According to r²SCAN, intermetallic PtAu$_{2}$Zn (P4mm) has an interband part of Im ε(ω) at a photon energy of 3 eV of 7.8 and an interband part of Im ε(ω) at a photon energy of 5 eV of 5.9.
At the r2SCAN+rVV10 with HSE06 band edges level, orthorhombic Pd$_{3}$B(010) on monoclinic Te$_{2}$O$_{5}$(001) (remark: this method failed a lab check: a barrier's change between two metals on one substrate) shows a Schottky barrier Φ$_{n}$ of 0.28 eV and a Schottky barrier Φ$_{p}$ of 3.05 eV.
According to r2SCAN on a learned potential's paths, Sr migration by the vacancy mechanism in SrCuO2 (Cmcm) (charge: 2, path: the easiest) has an E$_{m}$ of 1.43 eV.
At the r2SCAN+rVV10 level, Cd3 F2 Te2 (P4$_{2}$/nmc) shows a heat of formation of -1.28 eV/atom.